First-principles data

Cd2SiTe4 [I-42m] by DFT-r2SCAN → compression modulus 26 GPa
Sn3Ca9O2 [P-3m1] by DFT-r2SCAN → compression modulus 49 GPa
Mn4InAlC2 [P-6m2] by DFT-r2SCAN → compression modulus 144 GPa
Mo11Ta12MnO48 [Fmmm] by r2SCAN+U → compression modulus 223 GPa